r²SCAN predicts that ZrNbCu (P4/nmm) has a total magnetic moment of 0.00 μB per formula unit.
r2SCAN+rVV10 predicts that Bi2InSe4 (R-3m) has a total magnetic moment per formula unit of 0.00 μB.
HSEsol gives Zr3Ni3Sb4 (I-43d) a net moment of 0.00 μB/formula unit.
GGA-PBE gives Zr2NiAs2 (P63/mmc) a total spin moment of 0.00 μB per formula unit.